{"formula": "PtPd2Co", "sg": "P4mm", "xc": "DFT-r2SCAN", "average Bader charge of Co [e]": 0.57, "average Bader charge of Pd [e]": -0.10, "average Bader charge of Pt [e]": -0.37}
{"formula": "InCo2Sm", "sg": "Pmma", "xc": "DFT-r2SCAN", "average Bader charge of Sm [e]": 1.36, "average Bader charge of Co [e]": -0.37, "average Bader charge of In [e]": -0.62}